compound & space group & system & functional & result & measured \\
\hline
tetragonal CaZnAl$_{3}$ & I4mm & - & DFT-r2SCAN & phonon-limited resistivity at 300 K along the best direction in r2SCAN, with any correction for spin-orbit coupling 7.79 μΩ cm & - \\
monoclinic Ag$_{4}$P$_{2}$S$_{7}$ & C2/c & As$_{S}$, 4e (0, -0.0, 0.25) & DFT-HSE06 & transition level above valence band (+1/0) 0.22 eV; transition level below conduction band (+1/0) 2.68 eV; transition level above valence band (0/-1) 1.07 eV; transition level below conduction band (0/-1) 1.83 eV & - \\
trigonal Fe$_{2}$Al$_{5}$Ge$_{3}$ & P3m1 & - & DFT-r2SCAN & volume 16.8 Å³ per atom & - \\
cubic silicon diphosphide & - & - & DFT-PBEsol & theoretical band gap 0.00 eV & SiP2 (phase not stated): band gap = 2.0 eV \\